First-principles data

Task: estimate the r2SCAN+rVV10 result for the (213) surface of BeGeAs2 (space group I-42d) (remark: may be polar).
Answer: surface formation energy 1.2 J m⁻²

Q: What does r2SCAN with HSE06 band edges give for substitutional chromium on the bismuth site (Cr_Bi) in Sr4Bi2O9 (space group P21/c, no. 14) (Wyck. 4e, frac. coords [0.33, 0.51, 0.84]) (remark: further charges may be stable)?
A: The unpaired-electron count n_unp at a net charge of +1 is 0.00 and the unpaired-electron count n_unp at a net charge of 0 is 1.

Task: estimate the r2SCAN result for zinc silicate-IV.
Answer: clamped-ion permittivity ε∞ computed with the r2SCAN functional 3.18

Q: What does BEEF-vdW give for Ga2Al5InN8 (space group Pm)?
A: The orientationally averaged effective hole mass (harmonic average) is 0.707 m_0 and the energy relative to the composition-weighted average of GaAl3N4 and GaIn3N4 in their Pmn21 forms is 26.81 meV per atom.

Task: estimate the r2SCAN result for Ca6MgNi (space group R-3m, no. 166).
Answer: bare intraband plasma frequency ħω_p 3.08 eV, smallest principal value of unscreened ħω_p 2.98 eV, lowest bulk plasmon energy 8.88 eV, plasmonic FOM (−Re ε/Im ε) at 633 nm 1.9, percentage of solar radiation absorbed by an opaque slab 25 % and light transmittance τv of a 10 nm layer 58 %

Q: What does SOGGA give for the (11-20) surface of YSc2S3 (space group P-3m1) (5.6 Å film) (remark: doubtful: it includes the strain energy of another functional's geometry)?
A: The surface formation energy is 1.2 J m⁻².

Q: What does MACE-MPA-0 (machine-learned potential) give for Ca4Rh2Au2CN (space group I4/mmm, no. 139)?
A: The elastic constant C44 is 22.14 GPa, the Poisson's ratio (Voigt–Reuss–Hill average) is 0.315, the longitudinal sound velocity vl (polycrystalline) is 4.231 km/s, the vt (polycrystal) is 2.200 km/s and the Debye temperature (elastic) is 271.1 K.

Q: What does r2SCAN+rVV10 give for Tl3U3VSe8 (space group R-3m, no. 166)?
A: The theoretical band gap of the insulating spin channel is 2.29 eV.

Task: estimate the r2SCAN result for Ba2SrTeO6 (space group Fm-3m, no. 225) (remark: has imaginary modes; without LO-TO splitting).
Answer: highest optical phonon frequency at Γ 752 1/cm

Q: What does r2SCAN+U+rVV10 give for Ni(BF4)2 (space group C2/c, no. 15)?
A: The mass-specific isochoric heat capacity at 298 K is 0.803 J/(g K).

Task: estimate the r2SCAN+rVV10 result for Sn4SbP2 (space group R-3m).
Answer: Sn 5s PDOS at EF (states/eV/Sn atom) 0.082, Sn 5p PDOS at EF (states/eV/Sn atom) 0.16, Sb 5s PDOS at EF (states/eV/Sb atom) 0.010, Sb 5p PDOS at EF (states/eV/Sb atom) 0.33 and P 3p PDOS at EF (states/eV/P atom) 0.19

Task: estimate the HSE06 + SOC result for p-type conduction in BaMgBiF (space group P4/nmm, no. 129).
Answer: largest ratio of power factor to scattering time at 300 K with a thermopower of at least 100 μV/K in magnitude 5.3 ×10¹⁰ W/(m K² s), largest ratio of power factor to scattering time at 600 K with a thermopower of at least 100 μV/K in magnitude 10 ×10¹⁰ W/(m K² s) and largest ratio of power factor to scattering time at 900 K with a thermopower of at least 100 μV/K in magnitude 28 ×10¹⁰ W/(m K² s)